With HSE06, we obtain for Na2SrTeI2 in Pmmn a calculated band gap of 3.34 eV.
With HSE06, we obtain for triclinic Ca₂MgAl₂Si₃O₁₂ in P1̄, no. 2 a calculated band gap of 6.91 eV.
Calculations on tetragonal Ag₃BiS₄ in I4̄2m, no. 121 with mBEEF yield a calculated band gap of 0.00 eV.
With HSE06, we obtain for orthorhombic WB (+1.6% uniaxial strain along [010], other dimensions held) a calculated band gap of 0.00 eV. Measurements on unstrained WB (β, orthorhombic Bf CrB-type, Cmcm) find a band gap of 0 eV (metallic, no gap).